First-principles data

1. K2AgMnBr5 (space group Cmc21): r2SCAN+U+rVV10 mean Bader charge (K) 0.85 e, mean Bader charge (Ag) 0.48 e, mean Bader charge (Mn) 1.32 e, mean Bader charge (Br) -0.70 e
2. C11H10CuN4O5 (space group P-1): r2SCAN+rVV10 mean Bader charge (Cu) 1.19 e, mean Bader charge (C) 0.66 e, mean Bader charge (O) -1.24 e, mean Bader charge (N) -1.32 e, mean Bader charge (H) 0.30 e
3. NbAu4 (space group I4/mmm): DFT-r2SCAN mean Bader charge (Nb) 1.17 e, mean Bader charge (Au) -0.29 e
4. RhPt2Cu (space group I4/mmm): DFT-r2SCAN mean Bader charge (Rh) 0.17 e, mean Bader charge (Pt) -0.28 e, mean Bader charge (Cu) 0.40 e
5. Y3ScS6 (space group Pnnm): DFT-r2SCAN mean Bader charge (Y) 2.03 e, mean Bader charge (Sc) 1.88 e, mean Bader charge (S) -1.33 e
6. Y2Ni3AuSn4 (space group P-4m2): DFT-r2SCAN mean Bader charge (Y) 1.72 e, mean Bader charge (Ni) -0.65 e, mean Bader charge (Au) -1.09 e, mean Bader charge (Sn) -0.10 e
7. Mg3SnSe4 (space group I-42m): r2SCAN+rVV10 mean Bader charge (Mg) 1.65 e, mean Bader charge (Sn) 0.91 e, mean Bader charge (Se) -1.46 e
8. Ga7Sn (space group Fm-3m): DFT-r2SCAN mean Bader charge (Ga) 0.00 e, mean Bader charge (Sn) 0.03 e
9. Mg3Au2 (space group P-3m1): DFT-r2SCAN mean Bader charge (Mg) 1.55 e, mean Bader charge (Au) -2.33 e
10. Co2CrO5 (space group C2/c): r2SCAN+U mean Bader charge (Co) 1.54 e, mean Bader charge (Cr) 2.04 e, mean Bader charge (O) -1.03 e
11. UCuAs2 (space group P4/nmm): DFT-r2SCAN mean Bader charge (U) 1.61 e, mean Bader charge (Cu) 0.09 e, mean Bader charge (As) -0.85 e
12. Pd6In2As (space group P-62m): DFT-r2SCAN mean Bader charge (Pd) -0.26 e, mean Bader charge (In) 0.69 e, mean Bader charge (As) 0.17 e
13. LiBa4Sb3O12 (space group Im-3m): DFT-r2SCAN mean Bader charge (Li) 0.92 e, mean Bader charge (Ba) 1.60 e, mean Bader charge (Sb) 2.99 e, mean Bader charge (O) -1.36 e
14. C10H4I2O3 (space group P-1): r2SCAN+rVV10 mean Bader charge (C) 0.26 e, mean Bader charge (H) 0.12 e, mean Bader charge (O) -1.19 e, mean Bader charge (I) 0.23 e
15. MgAl2Te2Se2 (space group P1): r2SCAN+rVV10 mean Bader charge (Mg) 1.62 e, mean Bader charge (Al) 2.12 e, mean Bader charge (Te) -1.40 e, mean Bader charge (Se) -1.53 e
16. β-Ca3Al2N4: DFT-r2SCAN mean Bader charge (Ca) 1.45 e, mean Bader charge (Al) 2.43 e, mean Bader charge (N) -2.30 e
17. YZrFe2Ge2C (space group Cm): DFT-r2SCAN mean Bader charge (Y) 1.68 e, mean Bader charge (Zr) 1.69 e, mean Bader charge (Fe) 0.25 e, mean Bader charge (Ge) -1.08 e, mean Bader charge (C) -1.72 e
18. Ca2Ga2Se2S3 (space group P-3m1): r2SCAN+rVV10 mean Bader charge (Ca) 1.50 e, mean Bader charge (Ga) 1.16 e, mean Bader charge (Se) -0.73 e, mean Bader charge (S) -1.29 e
19. Ba5AlI5 (space group C2/m): r2SCAN+rVV10 mean Bader charge (Ba) 1.27 e, mean Bader charge (Al) -2.12 e, mean Bader charge (I) -0.85 e
20. BaCuSb2Te4 (space group Cmcm): r2SCAN+rVV10 mean Bader charge (Ba) 1.41 e, mean Bader charge (Cu) 0.18 e, mean Bader charge (Sb) 0.53 e, mean Bader charge (Te) -0.66 e
21. Li6MgH8 (space group Fm-3m): DFT-r2SCAN mean Bader charge (Li) 0.88 e, mean Bader charge (Mg) 1.65 e, mean Bader charge (H) -0.86 e
22. Ba2SiTe2S2 (space group P21/m): r2SCAN+rVV10 mean Bader charge (Ba) 1.47 e, mean Bader charge (Si) 1.88 e, mean Bader charge (Te) -0.99 e, mean Bader charge (S) -1.42 e
23. C20H10F6 (space group C2/c): r2SCAN+rVV10 mean Bader charge (C) 0.17 e, mean Bader charge (H) 0.06 e, mean Bader charge (F) -0.67 e
24. LiAg4F5 (space group I4): DFT-r2SCAN mean Bader charge (Li) 0.92 e, mean Bader charge (Ag) 0.72 e, mean Bader charge (F) -0.76 e
25. haydeeite (Cu3Mg(OH)6Cl2): r2SCAN+U+rVV10 mean Bader charge (Cu) 1.22 e, mean Bader charge (Mg) 1.78 e, mean Bader charge (O) -1.26 e, mean Bader charge (H) 0.60 e, mean Bader charge (Cl) -0.74 e
26. HfTi2Te4 (space group C2/m): r2SCAN+rVV10 mean Bader charge (Hf) 1.53 e, mean Bader charge (Ti) 1.32 e, mean Bader charge (Te) -1.04 e
27. Ti3Mo2Si3 (space group Amm2): DFT-r2SCAN mean Bader charge (Ti) 1.20 e, mean Bader charge (Mo) 0.10 e, mean Bader charge (Si) -1.26 e
28. K3HgF7 (space group Cm): DFT-r2SCAN mean Bader charge (K) 0.90 e, mean Bader charge (Hg) 1.72 e, mean Bader charge (F) -0.63 e
29. La2ZnGe3 (space group Fmmm): DFT-r2SCAN mean Bader charge (La) 1.42 e, mean Bader charge (Zn) -0.29 e, mean Bader charge (Ge) -0.85 e
30. YNi3Ge2 (space group C2/m): DFT-r2SCAN mean Bader charge (Y) 1.73 e, mean Bader charge (Ni) -0.30 e, mean Bader charge (Ge) -0.41 e
31. Fr2NaHgF6 (space group Fm-3m): DFT-r2SCAN mean Bader charge (Fr) 0.94 e, mean Bader charge (Na) 0.91 e, mean Bader charge (Hg) 1.52 e, mean Bader charge (F) -0.72 e
32. NaCuSe (space group P4/nmm): DFT-r2SCAN mean Bader charge (Na) 0.84 e, mean Bader charge (Cu) 0.31 e, mean Bader charge (Se) -1.15 e